{"formula": "Bi4GeS7", "sg": "#164", "xc": "r²SCAN+rVV10", "bulk over shear modulus": 1.62, "longitudinal sound speed [km/s]": 3.33, "transverse sound speed [km/s]": 1.94, "mean sound speed [km/s]": 2.15, "Debye temperature [K]": 219, "minimum lattice thermal conductivity [W/(m K)]": 0.47}
{"formula": "La2YIn3Te6", "sg": "#12", "xc": "r²SCAN+rVV10", "bulk over shear modulus": 1.65, "longitudinal sound speed [km/s]": 3.13, "transverse sound speed [km/s]": 1.81, "mean sound speed [km/s]": 2.01, "Debye temperature [K]": 183, "minimum lattice thermal conductivity [W/(m K)]": 0.35}
{"formula": "Y2MoMnSi2C", "sg": "#8", "xc": "r²SCAN", "remark": "metallic, and in good metals electrons carry most of the heat", "bulk over shear modulus": 1.63, "longitudinal sound speed [km/s]": 6.19, "transverse sound speed [km/s]": 3.59, "mean sound speed [km/s]": 3.99, "Debye temperature [K]": 462, "minimum lattice thermal conductivity [W/(m K)]": 1.1}
{"formula": "CuAlTeS", "sg": "#9", "xc": "r²SCAN", "bulk over shear modulus": 2.14, "longitudinal sound speed [km/s]": 4.93, "transverse sound speed [km/s]": 2.64, "mean sound speed [km/s]": 2.95, "Debye temperature [K]": 311, "minimum lattice thermal conductivity [W/(m K)]": 0.71}
{"formula": "C22H16N2O", "sg": "P1", "xc": "r²SCAN+rVV10", "bulk over shear modulus": 2.28, "longitudinal sound speed [km/s]": 3.73, "transverse sound speed [km/s]": 1.96, "mean sound speed [km/s]": 2.19, "Debye temperature [K]": 310, "minimum lattice thermal conductivity [W/(m K)]": 0.96}
{"formula": "Sr2Zn3InGa4", "sg": "#115", "xc": "r²SCAN", "remark": "metallic, and in good metals electrons carry most of the heat", "bulk over shear modulus": 1.54, "longitudinal sound speed [km/s]": 4.22, "transverse sound speed [km/s]": 2.49, "mean sound speed [km/s]": 2.76, "Debye temperature [K]": 297, "minimum lattice thermal conductivity [W/(m K)]": 0.67}
{"formula": "Y7ScO12", "sg": "#15", "xc": "r²SCAN", "bulk over shear modulus": 2.24, "longitudinal sound speed [km/s]": 7.00, "transverse sound speed [km/s]": 3.70, "mean sound speed [km/s]": 4.14, "Debye temperature [K]": 505, "minimum lattice thermal conductivity [W/(m K)]": 1.3}
{"formula": "Cu2GeSiAs4", "sg": "I-4", "xc": "r²SCAN", "remark": "metallic, and in good metals electrons carry most of the heat", "bulk over shear modulus": 4.06, "longitudinal sound speed [km/s]": 4.46, "transverse sound speed [km/s]": 1.92, "mean sound speed [km/s]": 2.17, "Debye temperature [K]": 235, "minimum lattice thermal conductivity [W/(m K)]": 0.61}
{"formula": "V4SiSe4S4", "sg": "#216", "xc": "r²SCAN", "bulk over shear modulus": 1.35, "longitudinal sound speed [km/s]": 4.97, "transverse sound speed [km/s]": 3.03, "mean sound speed [km/s]": 3.35, "Debye temperature [K]": 369, "minimum lattice thermal conductivity [W/(m K)]": 0.84}
{"formula": "MnN4H8Cl2 (bis(hydrazine)manganese(II) chloride)", "sg": "#12", "xc": "r²SCAN+rVV10", "bulk over shear modulus": 1.98, "longitudinal sound speed [km/s]": 4.71, "transverse sound speed [km/s]": 2.58, "mean sound speed [km/s]": 2.88, "Debye temperature [K]": 403, "minimum lattice thermal conductivity [W/(m K)]": 1.2}
{"formula": "Nb2Ru3Sn2", "sg": "#160", "xc": "r²SCAN", "bulk over shear modulus": 2.23, "longitudinal sound speed [km/s]": 5.75, "transverse sound speed [km/s]": 3.05, "mean sound speed [km/s]": 3.40, "Debye temperature [K]": 390, "minimum lattice thermal conductivity [W/(m K)]": 0.98}
{"formula": "La2NiAl10", "sg": "I4/mmm", "xc": "r²SCAN", "remark": "metallic, and in good metals electrons carry most of the heat", "bulk over shear modulus": 1.59, "longitudinal sound speed [km/s]": 6.16, "transverse sound speed [km/s]": 3.60, "mean sound speed [km/s]": 3.99, "Debye temperature [K]": 441, "minimum lattice thermal conductivity [W/(m K)]": 1.0}
{"formula": "Zn2In2O5", "sg": "#194", "xc": "r²SCAN", "bulk over shear modulus": 3.29, "longitudinal sound speed [km/s]": 5.86, "transverse sound speed [km/s]": 2.73, "mean sound speed [km/s]": 3.07, "Debye temperature [K]": 390, "minimum lattice thermal conductivity [W/(m K)]": 1.1}
{"formula": "BiSb11", "sg": "#8", "xc": "r²SCAN+rVV10", "remark": "metallic, and in good metals electrons carry most of the heat", "bulk over shear modulus": 1.55, "longitudinal sound speed [km/s]": 3.21, "transverse sound speed [km/s]": 1.89, "mean sound speed [km/s]": 2.10, "Debye temperature [K]": 199, "minimum lattice thermal conductivity [W/(m K)]": 0.39}
{"formula": "La4AgZn3", "sg": "#123", "xc": "r²SCAN", "remark": "metallic, and in good metals electrons carry most of the heat", "bulk over shear modulus": 2.18, "longitudinal sound speed [km/s]": 3.49, "transverse sound speed [km/s]": 1.86, "mean sound speed [km/s]": 2.08, "Debye temperature [K]": 207, "minimum lattice thermal conductivity [W/(m K)]": 0.45}
{"formula": "La2SbS5", "sg": "#55", "xc": "r²SCAN", "remark": "metallic, and in good metals electrons carry most of the heat", "bulk over shear modulus": 1.90, "longitudinal sound speed [km/s]": 5.10, "transverse sound speed [km/s]": 2.84, "mean sound speed [km/s]": 3.16, "Debye temperature [K]": 331, "minimum lattice thermal conductivity [W/(m K)]": 0.74}
{"formula": "NASICON-type NaHf2(AsO4)3", "xc": "r²SCAN", "bulk over shear modulus": 1.97, "longitudinal sound speed [km/s]": 5.55, "transverse sound speed [km/s]": 3.06, "mean sound speed [km/s]": 3.41, "Debye temperature [K]": 407, "minimum lattice thermal conductivity [W/(m K)]": 1.0}
{"formula": "ScHf2", "sg": "#15", "xc": "r²SCAN", "remark": "metallic, and in good metals electrons carry most of the heat", "bulk over shear modulus": 1.58, "longitudinal sound speed [km/s]": 4.13, "transverse sound speed [km/s]": 2.42, "mean sound speed [km/s]": 2.68, "Debye temperature [K]": 282, "minimum lattice thermal conductivity [W/(m K)]": 0.62}
{"formula": "Mg3VO4", "sg": "#13", "xc": "r²SCAN+U", "bulk over shear modulus": 1.35, "longitudinal sound speed [km/s]": 9.11, "transverse sound speed [km/s]": 5.57, "mean sound speed [km/s]": 6.15, "Debye temperature [K]": 864, "minimum lattice thermal conductivity [W/(m K)]": 2.5}
{"formula": "La2Pd4AsP3", "sg": "#115", "xc": "r²SCAN", "remark": "metallic, and in good metals electrons carry most of the heat", "bulk over shear modulus": 2.71, "longitudinal sound speed [km/s]": 4.93, "transverse sound speed [km/s]": 2.45, "mean sound speed [km/s]": 2.75, "Debye temperature [K]": 310, "minimum lattice thermal conductivity [W/(m K)]": 0.78}
{"formula": "CuZn2AlTe4", "sg": "#121", "xc": "r²SCAN+rVV10", "bulk over shear modulus": 2.12, "longitudinal sound speed [km/s]": 4.05, "transverse sound speed [km/s]": 2.18, "mean sound speed [km/s]": 2.43, "Debye temperature [K]": 240, "minimum lattice thermal conductivity [W/(m K)]": 0.51}
{"formula": "MgZn2As2", "sg": "#164", "xc": "r²SCAN", "bulk over shear modulus": 1.94, "longitudinal sound speed [km/s]": 4.70, "transverse sound speed [km/s]": 2.60, "mean sound speed [km/s]": 2.89, "Debye temperature [K]": 323, "minimum lattice thermal conductivity [W/(m K)]": 0.77}
{"formula": "C12H12CoN8", "sg": "#14", "xc": "r²SCAN+rVV10", "bulk over shear modulus": 2.17, "longitudinal sound speed [km/s]": 4.86, "transverse sound speed [km/s]": 2.60, "mean sound speed [km/s]": 2.90, "Debye temperature [K]": 414, "minimum lattice thermal conductivity [W/(m K)]": 1.3}
{"formula": "MnIr6Al5", "sg": "#65", "xc": "r²SCAN", "remark": "metallic, and in good metals electrons carry most of the heat", "bulk over shear modulus": 1.85, "longitudinal sound speed [km/s]": 5.55, "transverse sound speed [km/s]": 3.11, "mean sound speed [km/s]": 3.46, "Debye temperature [K]": 432, "minimum lattice thermal conductivity [W/(m K)]": 1.2}
{"formula": "Sr3(BO3)2 (strontium orthoborate)", "sg": "#12", "xc": "r²SCAN", "bulk over shear modulus": 2.68, "longitudinal sound speed [km/s]": 5.56, "transverse sound speed [km/s]": 2.78, "mean sound speed [km/s]": 3.11, "Debye temperature [K]": 391, "minimum lattice thermal conductivity [W/(m K)]": 1.1}
{"formula": "La2Ni3GaSi4", "sg": "#115", "xc": "r²SCAN", "remark": "metallic, and in good metals electrons carry most of the heat", "bulk over shear modulus": 1.81, "longitudinal sound speed [km/s]": 5.80, "transverse sound speed [km/s]": 3.27, "mean sound speed [km/s]": 3.64, "Debye temperature [K]": 425, "minimum lattice thermal conductivity [W/(m K)]": 1.1}
{"formula": "ordered W0.75Mo0.25Fe2", "sg": "#156", "xc": "r²SCAN", "remark": "metallic, and in good metals electrons carry most of the heat", "bulk over shear modulus": 1.88, "longitudinal sound speed [km/s]": 5.66, "transverse sound speed [km/s]": 3.16, "mean sound speed [km/s]": 3.51, "Debye temperature [K]": 446, "minimum lattice thermal conductivity [W/(m K)]": 1.2}
{"formula": "La7Fe4C9", "sg": "#12", "xc": "r²SCAN", "remark": "metallic, and in good metals electrons carry most of the heat", "bulk over shear modulus": 2.09, "longitudinal sound speed [km/s]": 4.91, "transverse sound speed [km/s]": 2.65, "mean sound speed [km/s]": 2.96, "Debye temperature [K]": 342, "minimum lattice thermal conductivity [W/(m K)]": 0.86}
{"formula": "Mo3IrB3", "sg": "#63", "xc": "r²SCAN", "remark": "metallic, and in good metals electrons carry most of the heat", "bulk over shear modulus": 1.85, "longitudinal sound speed [km/s]": 7.10, "transverse sound speed [km/s]": 3.98, "mean sound speed [km/s]": 4.43, "Debye temperature [K]": 593, "minimum lattice thermal conductivity [W/(m K)]": 1.7}
{"formula": "BaPt(CN)4·4H2O", "sg": "C2/c", "xc": "r²SCAN+rVV10", "bulk over shear modulus": 2.94, "longitudinal sound speed [km/s]": 3.61, "transverse sound speed [km/s]": 1.75, "mean sound speed [km/s]": 1.96, "Debye temperature [K]": 259, "minimum lattice thermal conductivity [W/(m K)]": 0.78}
{"formula": "Fe(C4H4N8)(SCN)2·2H2O", "sg": "P-1", "xc": "r²SCAN+rVV10", "bulk over shear modulus": 1.75, "longitudinal sound speed [km/s]": 5.01, "transverse sound speed [km/s]": 2.86, "mean sound speed [km/s]": 3.17, "Debye temperature [K]": 426, "minimum lattice thermal conductivity [W/(m K)]": 1.2}
{"formula": "YScGa3", "sg": "Cmcm", "xc": "r²SCAN", "remark": "metallic, and in good metals electrons carry most of the heat", "bulk over shear modulus": 1.38, "longitudinal sound speed [km/s]": 5.39, "transverse sound speed [km/s]": 3.27, "mean sound speed [km/s]": 3.61, "Debye temperature [K]": 393, "minimum lattice thermal conductivity [W/(m K)]": 0.88}